Calculated properties

vdW-DF3-opt2 gives LaSiI (space group P-3m1, trigonal) a barrier height for layer gliding of 1.46 meV Å⁻² and an interlayer sliding barrier (at the harder gap if there are two) of 1.46 meV Å⁻².
r²SCAN+rVV10 gives Sc2CBr2 (space group P3m1, trigonal) a barrier height for layer gliding of 1.00 meV Å⁻².